* Cu2LaGe2 in I4/mmm: DFT (PBEsol) unit cell volume 176.8 Å³, number of atoms in the cell 10, volume per atom 17.68 Å³
* Y2Ni4Ge2SbAs in Amm2: DFT (PBEsol) unit cell volume 328.7 Å³, number of formula units Z 2
* hexagonal close-packed palladium: r2SCAN meta-GGA cell volume 30.01 Å³, number of atoms in the cell 2
* In3Sc2LaTe6 in Cm: DFT-LDA volume of the conventional unit cell (24 atoms) 736.7 Å³
* TaSi in Cmmm: optB88-vdW unit cell volume 63.89 Å³, number of formula units Z 2
* Sn3GeSi in R3m: DFT (PBEsol) cell volume (hexagonal axes, 30 atoms) 874.0 Å³, volume per atom 29.13 Å³
* GaCo6Mo in P4/mmm: r2SCAN meta-GGA cell volume V (8 atoms) 87.87 Å³
* Ga3Co4Ge in P4/mmm: SevenNet-l3i5 (machine-learned potential) conventional cell volume (8 atoms) 96.74 Å³, volume per atom 12.09 Å³
* Sr2Ag3NaS4 in Cm: BEEF-vdW unit-cell volume (Z = 2) 475.5 Å³
* powellite (calcium molybdate): DFT (PBEsol) volume of the conventional unit cell (24 atoms) 306.9 Å³
* Cs6OTe2 in P-3m1: DFT (PBEsol) volume of the conventional unit cell 366.7 Å³, number of atoms in the cell 9
* Fe2YMg2 in I4/mmm: SevenNet-0 (machine-learned potential) conventional cell volume (10 atoms) 196.1 Å³, volume per atom 19.61 Å³